GeSi3 (space group No. 187) by GFN1-xTB (tight binding) -> cell volume 180.5 Å³, number of formula units Z 2
indium metal (space group No. 229) by DFT-PBE -> cell volume 55.52 Å³, number of atoms in the cell 2